Simulation summary

With r2SCAN+rVV10, we obtain for In₂Ba₄Se₂S₅ [P4/mbm] a centre of gravity of the occupied Se 4p states with respect to the top of the valence band of -1.83 eV, a S 3p orbital occupancy per atom of 5.2 and a centre of gravity of the occupied S 3p states with respect to the top of the valence band of -1.49 eV.

Calculations on Cr₈InCd₃S₁₆ [R3m] with r²SCAN yield a total magnetic moment per atom of 0.88 μB per atom.

With PET-OMAD-S (machine-learned potential), we obtain for Mo₂PbCaO₈ [I4̄] a bulk modulus B of 73 GPa.

Calculations on electrons in Al17O21N3 [P1] with r2SCAN + SOC yield a S at carrier concentration 1e+18 cm⁻³ and T = 600 K of -463 μV/K, a S at carrier concentration 1e+19 cm⁻³ and T = 600 K of -268 μV/K and a S at carrier concentration 1e+20 cm⁻³ and T = 600 K of -103 μV/K.